Computed values

Within DFT (r2SCAN), the 151Eu Mössbauer effect in orthorhombic MnEuKO3 (Cmcm, No. 63) is found to have an isomer shift at Eu nuclei (EuF3 standard) of -1.9 mm/s.

The 151Eu Mössbauer effect in tetragonal CuEuLaO4 (I4mm, No. 107) was studied in DFT (r2SCAN), where its isomer shift at Eu nuclei (EuF3 standard) equals 1.2 mm/s.

The 151Eu Mössbauer effect in perovskite ETO (Pm-3m, No. 221) was studied in DFT (r2SCAN), where its isomer shift at Eu nuclei (EuF3 standard) equals -11.7 mm/s and its quadrupole coupling eQV_zz at the Eu site equals 0.00 mm/s.

The 151Eu Mössbauer spectrum of EuBe2P2 (P-3m1) was studied in DFT (r2SCAN), where its isomer shift at Eu nuclei (EuF3 standard) equals -8.3 mm/s, its quadrupole coupling eQV_zz at the Eu site equals -7.22 mm/s, its zz component of the Eu electric-field-gradient tensor in its principal axis system equals -5.74 ×10²¹ V/m² and its ηQ(Eu) equals 0.00.